We ran LDA on SrNbF₆ (Fm3̄m) and found that its unit cell volume (Z = 4) is 638.8 Å³ and its volume per atom is 19.96 Å³.
When AgZnInS₃ (Cm) is calculated with PET-OMat-S (machine-learned potential), the unit cell volume is 281.4 Å³ and the number of atoms in the cell is 12.
We ran r²SCAN on MnFeHfN3 (Cm) and found that its unit cell volume (12 atoms) is 141.6 Å³ and its volume per atom is 11.80 Å³.
We ran PBE on PtMn (P4/mmm) and found that its unit cell volume is 30.22 Å³ and its number of formula units Z is 1.
When BiSb₅Se₂Te₇ (Cm) is calculated with r2SCAN+D3(BJ), the conventional cell volume (Z = 2) is 961.4 Å³.
When CsCuSe (Cmcm) is calculated with r2SCAN+rVV10, the cell volume is 425.3 Å³, the number of formula units Z is 4 and the volume per atom is 35.44 Å³.
We ran r²SCAN on Sr₃PtZn₃ (Imm2) and found that its cell volume (14 atoms) is 391.2 Å³.
We ran PBE on BaPbSn₂O₆ (P4/mmm) and found that its cell volume V (Z = 1) is 143.7 Å³.
When Li5Zr3S8 (R-3m) is calculated with r²SCAN, the unit cell volume (hexagonal axes, Z = 3) is 853.4 Å³.
When PtCd₃ (C2/m) is calculated with PBEsol, the unit-cell volume is 145.5 Å³ and the number of atoms in the cell is 8.
When MnCoNi2Si2 (P-3m1) is calculated with r²SCAN, the conventional cell volume (6 atoms) is 67.38 Å³.
When Cs6Ba2Pd (P-3m1) is calculated with r2SCAN+rVV10, the unit-cell volume (Z = 1) is 741.3 Å³.